Formula & Symmetry & System & Method & Remark & Result \\
\hline
V2CTe2 & R-3m, no. 166 & - & r2SCAN+rVV10 & - & states at the Fermi level 0.42 per eV per atom \\
Au(SeO3)Br & P-1 & - & r2SCAN+rVV10 & - & Fröhlich coupling α of the electrons 1.21; binding of the electrons' large polaron 54.4 meV; mass of the electrons' large polaron 1.562 mₑ; Fröhlich coupling α of the holes 1.82; binding of the holes' large polaron 89.0 meV; static permittivity behind the polarons 6.8 \\
Ca4PdO6 & R-3c, no. 167 & - & r2SCAN+rVV10 & - & volume 12.5 Å³ per atom \\
K3PtAu3 & Cmcm, no. 63 & - & r²SCAN & - & ratio of the second-greatest to the greatest of the three principal plasma energies 0.85; share of sunlight that a flat surface absorbs 55 %; plasmonic quality −ε1/ε2 at 1064 nm 0.23; reflectance at 1064 nm 46 %; contrast of the reflectance between polarisations at 1064 nm 49 points \\
RbBiTeSe & R3m, no. 160 & - & r2SCAN+rVV10 & - & energy above hull 23 meV/atom; cohesive energy 2.94 eV/atom; density 5.95 g/cm³; formation energy with spin-orbit coupling -0.729 eV/atom \\
Sc4MgZnGa2 & R-3m, no. 166 & - & r²SCAN & - & colour CIELAB (L*) 79; colour CIELAB (a*) 1; colour CIELAB (b*) 0.00; colour CIELAB (C*) 2 \\
MgNiAl3 & P21/m, no. 11 & - & r²SCAN & - & field gradient Vzz (Mg) 1.64 ×10²¹ V/m²; field gradient's asymmetry (Mg) 0.48; quadrupole coupling size (Mg) 7.87 MHz; highest NQR line (Mg) 2.27 MHz; field gradient Vzz (Ni) 1.31 ×10²¹ V/m²; field gradient's asymmetry (Ni) 0.64 \\
SrCaAu2Sn2 & P-3m1, no. 164 & - & HSE & - & calculated band gap 0.00 eV \\
NaAgCO3 & C2/c, no. 15 & - & r²SCAN & - & mean Bader charge (Na) 0.90 e; mean Bader charge (Ag) 0.56 e; mean Bader charge (C) 2.35 e; mean Bader charge (O) -1.27 e \\
Ca3GaAl3 & C2/m & - & r²SCAN & - & unscreened plasma energy of free electrons 2.82 eV; least unscreened plasma energy over polarisations 2.20 eV; lowest plasmon 12.10 eV; plasmonic quality −ε1/ε2 at 633 nm 0.00; sunlight absorbed by an opaque piece 43 %; daylight through a 10 nm film 24 % \\
In2GeS4 & C2/m, no. 12 & p-type transport & r2SCAN + SOC & The undoped crystal's own electrons and holes change the coefficient by 10 μV/K or more up to 10¹⁹ per cm³ at 900 K, and the second set's often at heavier doping and lower temperature too. Those values hang on the gap, and on giving electrons and holes the same relaxation time. r2SCAN usually makes a gap too narrow. HSE06 gives these bands a gap of 1.15 eV & Seebeck coefficient at 900 K (doping 1e+18 per cm³) 171 μV/K; Seebeck coefficient at 900 K (doping 1e+19 per cm³) 467 μV/K; Seebeck coefficient at 900 K (doping 1e+20 per cm³) 293 μV/K; Seebeck coefficient at 900 K (doping 1e+21 per cm³) 116 μV/K \\
ZnSn2F6 & C2/m, no. 12 & - & r2SCAN+rVV10 & - & electron mass within layers 0.78 m_e; electron density of states mass 1.0 m_e; effective density of conduction states at 300 K 2.6e+19 per cm³; distance to the next conduction band 0.94 eV; hole mass 4.8 m_e; hole mass within layers 5.0 m_e \\
RbCdBe2F8 & C2/m, no. 12 & - & r²SCAN & - & hole mass (along b) 1.3 m_e; hole mass (normal to the ab plane) 7.2 m_e \\
HfSn2PtS8 & P3m1 & +1.2% biaxial strain in the (0001) plane & rev-vdW-DF2 & - & volume 22.2 Å³ per atom \\
ScInO3 & P63/mmc, no. 194 & p-type transport & r2SCAN + SOC & - & Seebeck coefficient at 900 K (doping 1e+18 per cm³) 888 μV/K; Seebeck coefficient at 900 K (doping 1e+19 per cm³) 690 μV/K; Seebeck coefficient at 900 K (doping 1e+20 per cm³) 491 μV/K; Seebeck coefficient at 900 K (doping 1e+21 per cm³) 294 μV/K \\
CsNa2Bi & Pmmn & - & PET-MAD-S 1.6 (machine-learned potential) & - & energy of formation -0.51 eV per atom \\